Calculations on AgSn2Bi (P21/m) with PBEsol yield a volume of the conventional unit cell (8 atoms) of 199.8 Å³ and a volume per atom of 24.97 Å³.
Calculations on KSbSe<sub>2</sub> (Cc) with r²SCAN+rVV10 yield a cell volume of 533.3 Å³, a number of atoms in the cell of 16 and a volume per atom of 33.33 Å³.
Calculations on YZrAs2 (Fd-3m) with r²SCAN yield a unit cell volume (64 atoms) of 1423 Å³.
Calculations on MgSc<sub>2</sub>O<sub>4</sub> (Fd-3m) with r²SCAN yield a volume of the conventional unit cell (Z = 8) of 669.2 Å³ and a volume per atom of 11.95 Å³.
Calculations on YAl<sub>3</sub>InN<sub>5</sub> (Imm2) with PBE yield a unit cell volume of 214.9 Å³ and a number of atoms in the cell of 20.
With r²SCAN, we obtain for Ba<sub>2</sub>UO<sub>2</sub>(PO<sub>4</sub>)<sub>2</sub> (C2/m) a unit-cell volume of 470.4 Å³ and a number of formula units Z of 2.
Calculations on GeBi<sub>2</sub>Sb<sub>2</sub>S<sub>7</sub> (P-3m1) with rev-vdW-DF2 yield a cell volume V (Z = 1) of 291.2 Å³ and a volume per atom of 24.27 Å³.
Calculations on Li<sub>2</sub>CuH (R-3m) with r²SCAN yield a volume of the conventional unit cell (hexagonal axes) of 120.4 Å³, a number of formula units Z of 3 and a volume per atom of 10.03 Å³.
Calculations on LaAgOS (P3m1) with LDA yield a cell volume (4 atoms) of 83.39 Å³ and a volume per atom of 20.85 Å³.
Calculations on NiSb(PO<sub>4</sub>)<sub>2</sub> (P2<sub>1</sub>/m) with r²SCAN+U yield a conventional cell volume (24 atoms) of 287.3 Å³ and a volume per atom of 11.97 Å³.
With r²SCAN, we obtain for ordered Hf<sub>0.5</sub>Zr<sub>0.5</sub>O<sub>2</sub> (Pmn2<sub>1</sub>) a volume of the conventional unit cell (12 atoms) of 119.4 Å³.
Calculations on C15 ZrV<sub>2</sub> with r²SCAN yield a unit cell volume of 415.2 Å³ and a number of formula units Z of 8.
With r²SCAN, we obtain for Cu<sub>2</sub>AgSn (Fm-3m) a cell volume (Z = 4) of 250.2 Å³.
Calculations on SrCaO2 (I41/amd) with rigid-ion Morse (force field) yield a unit cell volume of 244.7 Å³ and a number of atoms in the cell of 16.
With PBEsol, we obtain for CsRb2Ag3As2 (R-3m) a unit-cell volume (hexagonal axes, Z = 3) of 710.7 Å³.
Calculations on Rb6Cl2I3Br (C2) with r²SCAN yield a cell volume of 1061 Å³ and a number of formula units Z of 2.
Calculations on ordered InP<sub>0.5</sub>As<sub>0.25</sub>Sb<sub>0.25</sub> (R3m) with r²SCAN yield a cell volume V (hexagonal axes, 24 atoms) of 688.3 Å³.
With PET-OMat-S (machine-learned potential), we obtain for WRu<sub>3</sub>N<sub>4</sub> (P3m1) a conventional cell volume of 89.01 Å³, a number of formula units Z of 1 and a volume per atom of 11.13 Å³.
Calculations on Tl2Ba2CaCu2O8 (I4/mmm) with PBE yield a volume of the unit cell of 457.8 Å³, a number of formula units Z of 2 and a volume per atom of 15.26 Å³.
Calculations on InTiTaO<sub>6</sub> (Pna2<sub>1</sub>) with r²SCAN yield a unit cell volume (Z = 4) of 413.6 Å³.
With SOGGA, we obtain for ordered Mg<sub>0.5</sub>Hg<sub>0.5</sub>Te (P-4m2) a unit-cell volume (4 atoms) of 134.4 Å³.
Calculations on ordered GaP<sub>0.75</sub>As<sub>0.25</sub> (Amm2) with PBEsol yield a volume of the unit cell (16 atoms) of 331.5 Å³.
With r²SCAN+U, we obtain for YbFe2F6 (P42/mnm) a conventional cell volume (Z = 2) of 247.0 Å³.
Calculations on Sc<sub>3</sub>Y<sub>4</sub>BN<sub>8</sub> (P3m1) with r²SCAN yield a cell volume of 246.4 Å³ and a number of formula units Z of 1.